Computed values

Cd$_3$SeTe$_5$Zn$_3$ (space group P3m1), pressure: 2 GPa
functional: DFT (PBEsol)
lowest zone-center optical phonon frequency (negative if imaginary): 17.31 1/cm

Cu3Au-type Cu$_3$Pd
functional: hybrid DFT (HSE06)
lowest zone-center optical phonon frequency (negative if imaginary): 143.0 1/cm

BaCaBiTaO6 (space group Cm), on the lattice of BaSrBiTaO6
functional: DFT (r2SCAN)
lowest zone-center optical phonon frequency (negative if imaginary): -68.57 1/cm

Ag$_5$Rh (space group P4/mmm)
functional: DFT (PBEsol)
lowest zone-center optical phonon frequency (negative if imaginary): 58.07 1/cm

GeS$_2$ (space group P2$_1$/c)
functional: rVV10
lowest zone-center optical phonon frequency (negative if imaginary): 61.80 1/cm

LaO$_6$PbSb (space group P312), pressure: 10 GPa
functional: DFT (r2SCAN)
lowest zone-center optical phonon frequency (negative if imaginary): 53.75 1/cm
orientationally averaged electronic relative permittivity ε$_r$,∞: 4.074
orientationally averaged refractive index in the long-wavelength limit: 2.018
birefringence Δn (n$_e$ − n$_o$): -0.142

Ge3SeTe2 (space group P3m1), +1.2% biaxial strain in the (0001) plane
functional: PET-OMat-S (machine-learned potential)
lowest zone-center optical phonon frequency (negative if imaginary): 48.60 1/cm

KNbN2 (space group Fd-3m)
functional: DFT (PBEsol)
lowest zone-center optical phonon frequency (negative if imaginary): -179.0 1/cm
orientationally averaged electronic relative permittivity ε$_r$,∞: 6.965
orientationally averaged refractive index in the long-wavelength limit: 2.639
birefringence Δn (n$_e$ − n$_o$): 0.000